Computed values

Q: What does GGA-PBEsol give for MoPd3 (Pmm2)?
A: The conventional cell volume (Z = 1) is 58.39 Å³.

Q: What does r2SCAN meta-GGA give for Cu2CdSiSTe2Se (Cm)?
A: The unit cell volume (16 atoms) is 387.1 Å³.

Task: estimate the DFT-LDA result for indium(II) telluride (InTe) (R3m).
Answer: unit-cell volume (hexagonal axes) 410.9 Å³ and number of atoms in the cell 12

Task: estimate the r2SCAN meta-GGA result for ZrOsAs (P-62m).
Answer: volume of the unit cell 148.9 Å³, number of atoms in the cell 9 and volume per atom 16.54 Å³

Task: estimate the r2SCAN meta-GGA result for YAgOSe (P4/nmm).
Answer: cell volume V 146.4 Å³ and number of atoms in the cell 8

Task: estimate the r2SCAN meta-GGA result for CuGaSe2 (P3m1).
Answer: cell volume V 88.45 Å³ and number of formula units Z 1

Q: What does r2SCAN meta-GGA give for Ce3Ni6Ga5 (Immm)?
A: The unit cell volume is 451.1 Å³ and the number of atoms in the cell is 28.

Task: estimate the r2SCAN meta-GGA result for Mn7Ru (I4/mmm) (remark: not the ground state; doubtful).
Answer: cell volume 174.4 Å³, number of formula units Z 2 and volume per atom 10.90 Å³